{"formula": "La₂Zr₂O₇ (110)/Cu₃TaS₄ (110) interface", "xc": "r²SCAN+rVV10 with HSE06 band edges", "valence band offset Ev(La₂Zr₂O₇) − Ev(Cu₃TaS₄) [eV]": -1.86, "conduction band offset Ec(La₂Zr₂O₇) − Ec(Cu₃TaS₄) [eV]": 0.84}
{"formula": "YF₃ (010)/tetragonal GeO₂ (110) interface", "xc": "r²SCAN+rVV10 with HSE06 band edges", "valence band offset Ev(YF₃) − Ev(GeO₂) [eV]": -2.63, "conduction band offset Ec(YF₃) − Ec(GeO₂) [eV]": 3.94}
{"formula": "F-43m BAs(110) on Ia-3 Sc2O3(110)", "xc": "r²SCAN+rVV10 with HSE06 band edges", "valence band offset Ev(BAs) − Ev(Sc₂O₃) [eV]": 4.29, "conduction band offset Ec(BAs) − Ec(Sc₂O₃) [eV]": 0.359}
{"formula": "LaInO₃ (110)/MoSe₂ (0001) interface", "xc": "r²SCAN+rVV10 with HSE06 band edges", "valence band offset Ev(LaInO₃) − Ev(MoSe₂) [eV]": -0.83, "conduction band offset Ec(LaInO₃) − Ec(MoSe₂) [eV]": 2.12}
{"formula": "ZnGeAs₂ (110)/CdSiAs₂ (110) interface", "xc": "r²SCAN+rVV10 with HSE06 band edges", "remark": "not checked against measurements", "valence band offset Ev(ZnGeAs₂) − Ev(CdSiAs₂) [eV]": 0.32, "conduction band offset Ec(ZnGeAs₂) − Ec(CdSiAs₂) [eV]": -0.12}
{"formula": "hexagonal BN (0001)/IrF₃ (0001) interface", "xc": "r²SCAN+rVV10 with HSE06 band edges", "valence band offset Ev(BN) − Ev(IrF₃) [eV]": -0.592, "conduction band offset Ec(BN) − Ec(IrF₃) [eV]": 1.69}
{"formula": "Rb₃AuO (100)/ZnGa₂Se₄ (100) interface", "xc": "r²SCAN+rVV10 with HSE06 band edges", "valence band offset Ev(Rb₃AuO) − Ev(ZnGa₂Se₄) [eV]": 1.08, "conduction band offset Ec(Rb₃AuO) − Ec(ZnGa₂Se₄) [eV]": -0.38}
{"formula": "MgO (100)/Zn₂SnO₄ (010) [spinel (110)] interface", "xc": "r²SCAN+rVV10 with HSE06 band edges", "valence band offset Ev(MgO) − Ev(Zn₂SnO₄) [eV]": -0.66, "conduction band offset Ec(MgO) − Ec(Zn₂SnO₄) [eV]": 3.22}
{"formula": "Ca₄P₂O (101)/Si (111) interface, coincidence cell 2", "xc": "r²SCAN+rVV10 with HSE06 band edges", "valence band offset Ev(Ca₄P₂O) − Ev(Si) [eV]": -0.434, "conduction band offset Ec(Ca₄P₂O) − Ec(Si) [eV]": 0.486}
{"formula": "C2/c Bi2Se3O10(11-1) on P42/mnm TiO2(100)", "xc": "r²SCAN+rVV10 with HSE06 band edges", "valence band offset Ev(Bi₂Se₃O₁₀) − Ev(TiO₂) [eV]": 0.30}
{"formula": "Cccm SrGa2Te4(010) on Fd-3m Ge(111)", "xc": "r²SCAN+rVV10 with HSE06 band edges", "valence band offset Ev(SrGa₂Te₄) − Ev(Ge) [eV]": -1.14, "conduction band offset Ec(SrGa₂Te₄) − Ec(Ge) [eV]": -0.968}
{"formula": "KCl (100)/CsF (100) interface", "xc": "r²SCAN+rVV10 with HSE06 band edges", "valence band offset Ev(KCl) − Ev(CsF) [eV]": 1.59, "conduction band offset Ec(KCl) − Ec(CsF) [eV]": 0.843}
{"formula": "AlP (100)/SrTe (100) interface", "xc": "r²SCAN+rVV10 with HSE06 band edges", "valence band offset Ev(AlP) − Ev(SrTe) [eV]": -0.02, "conduction band offset Ec(AlP) − Ec(SrTe) [eV]": 0.04}
{"formula": "Bi₂Al₄O₉ (100)/Ge (110) interface", "xc": "r²SCAN+rVV10 with HSE06 band edges", "valence band offset Ev(Bi₂Al₄O₉) − Ev(Ge) [eV]": -2.80, "conduction band offset Ec(Bi₂Al₄O₉) − Ec(Ge) [eV]": 0.388}
{"formula": "BeTe (100)/Ga₂AsP (001) [zincblende (100)] interface, coincidence cell 4", "xc": "r²SCAN+rVV10 with dielectric-dependent hybrid r²SCAN band edges", "remark": "not checked against measurements", "valence band offset Ev(BeTe) − Ev(Ga₂AsP) [eV]": 0.21, "conduction band offset Ec(BeTe) − Ec(Ga₂AsP) [eV]": 1.09}
{"formula": "BaF₂ (110)/BaBiO₃ (111) interface", "xc": "r²SCAN+rVV10 with HSE06 band edges", "valence band offset Ev(BaF₂) − Ev(BaBiO₃) [eV]": -4.91, "conduction band offset Ec(BaF₂) − Ec(BaBiO₃) [eV]": 3.33}
{"formula": "AlInAs₂ (001) [zincblende (100)]/LiCl (100) interface", "xc": "r²SCAN+rVV10 with HSE06 band edges", "valence band offset Ev(AlInAs₂) − Ev(LiCl) [eV]": 3.68, "conduction band offset Ec(AlInAs₂) − Ec(LiCl) [eV]": -2.82}
{"formula": "F-43m BeTe(110) on P63/mmc K3P(10-10)", "xc": "r²SCAN+rVV10 with HSE06 band edges", "valence band offset Ev(BeTe) − Ev(K₃P) [eV]": -1.54, "conduction band offset Ec(BeTe) − Ec(K₃P) [eV]": -0.0283}
{"formula": "ZnSe (110)/Cs₂PtCl₆ (110) interface", "xc": "r²SCAN+rVV10 with HSE06 band edges", "valence band offset Ev(ZnSe) − Ev(Cs₂PtCl₆) [eV]": 1.61, "conduction band offset Ec(ZnSe) − Ec(Cs₂PtCl₆) [eV]": 0.793}
{"formula": "AgInS₂ (110)/AgGaSe₂ (110) interface, coincidence cell 3", "xc": "r²SCAN+rVV10 with dielectric-dependent hybrid r²SCAN band edges", "remark": "this method missed its lab check", "valence band offset Ev(AgInS₂) − Ev(AgGaSe₂) [eV]": -0.48, "conduction band offset Ec(AgInS₂) − Ec(AgGaSe₂) [eV]": -0.33}
{"formula": "Fm-3m PbS(100) on 6H SiC(10-10)", "xc": "r²SCAN+rVV10 with HSE06 band edges", "valence band offset Ev(PbS) − Ev(SiC) [eV]": 1.26}
{"formula": "P4/nmm BaHBr(001) on C2/m CuNbO3(110)", "xc": "r²SCAN+rVV10 with HSE06 band edges", "valence band offset Ev(BaHBr) − Ev(CuNbO₃) [eV]": 0.207, "conduction band offset Ec(BaHBr) − Ec(CuNbO₃) [eV]": 2.05}
{"formula": "CuGaSe₂ (103)/CuInSe₂ (103) interface, coincidence cell 2", "xc": "HSE", "remark": "not checked against measurements", "valence band offset Ev(CuGaSe₂) − Ev(CuInSe₂) [eV]": -0.02, "conduction band offset Ec(CuGaSe₂) − Ec(CuInSe₂) [eV]": 0.61}
{"formula": "P63/mmc MoS2(0001) on P3121 AlPO4(0001)", "xc": "r²SCAN+rVV10 with HSE06 band edges", "valence band offset Ev(MoS₂) − Ev(AlPO₄) [eV]": 2.62, "conduction band offset Ec(MoS₂) − Ec(AlPO₄) [eV]": -3.77}